Computed values

formula; space group; functional; result
selenium (Se); P3_121; AM05; "volume of the unit cell 77.31 Å³; number of atoms in the cell 3; volume per atom 25.77 Å³"
Se2 Ta3; Aem2; PBE; "volume of the unit cell 969.4 Å³; number of atoms in the cell 40; volume per atom 24.24 Å³"
rutile tungsten dioxide; P4_2/mnm; LAK; "volume of the unit cell 68.29 Å³; number of formula units Z 2"
CrMnO2F2; Cmmm; r2SCAN+rVV10; volume of the unit cell (Z = 2) 125.6 Å³
rock-salt SrSe; Fm-3m; r2SCAN+rVV10; "volume of the unit cell 243.1 Å³; number of atoms in the cell 8"
C1 Si2 Sr1 Ta2; P4/mmm; HSE06; "volume of the unit cell (Z = 1) 106.4 Å³; volume per atom 17.73 Å³"
fluorite-type strontium chloride; Fm-3m; PBEsol; volume of the unit cell (12 atoms) 328.8 Å³
Ba3 Ni2 O9 Pt1; P6_3/mmc; r2SCAN+U; "volume of the unit cell (Z = 2) 417.6 Å³; volume per atom 13.92 Å³"
Ni3 P4 Pd1 Ti1 Zr2; Pm; SevenNet-l3i5 (machine-learned potential); "volume of the unit cell 162.7 Å³; number of formula units Z 1; volume per atom 14.79 Å³"
Li4 Mn1 O12 Ti1 W2; P1; r2SCAN+U; "volume of the unit cell 194.2 Å³; number of atoms in the cell 20"
O4 Si1 Sn1; F-43m; PBE; "volume of the unit cell 546.5 Å³; number of formula units Z 4"
As1 Sb2 Se2; C2/m; r2SCAN+rVV10; "volume of the unit cell (20 atoms) 532.0 Å³; volume per atom 26.60 Å³"